Compound & Symmetry & Theory & Result \\
\hline
RuIr$_{3}$Ni$_{2}$ & #156 & PET-OMat-S (machine-learned potential) & cell volume (6 atoms) 80.35 Å³; volume per atom 13.39 Å³ \\
ZrSn$_{2}$S$_{4}$Se$_{2}$ & #8 & r2SCAN+rVV10 & volume of the unit cell 439.5 Å³; number of atoms in the cell 18 \\
Bi$_{3}$InTe$_{6}$ & #36 & PET-OMat-S (machine-learned potential) & unit cell volume (Z = 4) 1479 Å³ \\
EuMgAl$_{3}$ & #22 & DFT-r2SCAN & unit cell volume 447.9 Å³; number of formula units Z 4 \\
Hf$_{2}$MoWO$_{10}$ & #6 & DFT-PBEsol & unit cell volume 178.1 Å³; number of formula units Z 1; volume per atom 12.72 Å³ \\
InGa$_{4}$BAs$_{6}$ & #6 & DFT-PBEsol & unit cell volume 262.7 Å³; number of formula units Z 1 \\
Ni$_{2}$TeSe$_{3}$ & #12 & rev-vdW-DF2 & unit-cell volume 457.6 Å³; number of formula units Z 4 \\
CdCN$_{2}$ & #166 & PET-OMat-S (machine-learned potential) & volume of the conventional unit cell (hexagonal axes, Z = 3) 164.7 Å³; volume per atom 13.73 Å³ \\
Cd4GeSiO8 & P2/m & DFT-PBEsol & unit cell volume (14 atoms) 157.0 Å³ \\
ZrRu3C & Pm-3m & optB86b-vdW & cell volume 67.53 Å³; number of formula units Z 1; volume per atom 13.51 Å³ \\
PbMnF$_{6}$ & #225 & DFT-r2SCAN & unit cell volume 606.4 Å³; number of formula units Z 4 \\
NaHg$_{2}$O$_{2}$ & #2 & DFT-r2SCAN & unit cell volume (Z = 2) 184.2 Å³ \\
Ba$_{4}$CuAu$_{2}$Zn & #8 & DFT-HSE06 & cell volume V 1135 Å³; number of atoms in the cell 32 \\
TiMoNiCo$_{5}$ & #25 & EAM (force field) & cell volume (8 atoms) 99.23 Å³ \\
diamond-cubic Ge & #227 & LAK & unit cell volume (8 atoms) 194.4 Å³ \\
rock-salt InP & Fm-3m & DFT-HSE06 & unit-cell volume (8 atoms) 164.3 Å³ \\
Au$_{7}$Ag$_{3}$Sn$_{2}$Bi$_{3}$ & #156 & PET-OMAD-S (machine-learned potential) & volume of the conventional unit cell 334.4 Å³; number of atoms in the cell 15 \\
BiSb$_{3}$Se$_{6}$ & #11 & DFT-r2SCAN & unit cell volume (20 atoms) 593.0 Å³ \\
Zr$_{2}$Sn & #62 & DFT-PBEsol & unit cell volume (12 atoms) 259.7 Å³ \\
Sr4SbNTe & Cmcm & r2SCAN+rVV10 & unit-cell volume 866.3 Å³; number of atoms in the cell 28 \\
CoAg & P4/mmm & WC & unit cell volume (Z = 1) 27.77 Å³ \\
YAuTe$_{2}$ & #156 & DFT-r2SCAN & unit-cell volume (4 atoms) 123.7 Å³ \\
Ba$_{4}$H$_{4}$AtCl$_{3}$ & #107 & SCAN+rVV10 & unit-cell volume (Z = 2) 597.2 Å³ \\
Hf2GaB6 & P6/mmm & DFT-PBEsol & unit cell volume (9 atoms) 86.41 Å³ \\